Computed values

Q: What does PBEsol give for RuPtRhAl3 (Amm2, orthorhombic)?
A: The cell volume V (Z = 2) is 168.2 Å³ and the volume per atom is 14.02 Å³.

Q: What does HSE06 give for ZnSbAsO6 (P312, trigonal)?
A: The cell volume V (Z = 1) is 97.47 Å³.

Task: estimate the LDA result for rock-salt germanium selenide (Fm-3m, cubic).
Answer: cell volume 174.8 Å³ and number of formula units Z 4

Q: What does PBE give for η-AuSn4 (Ccce)?
A: The unit cell volume is 527.0 Å³, the number of formula units Z is 4 and the volume per atom is 26.35 Å³.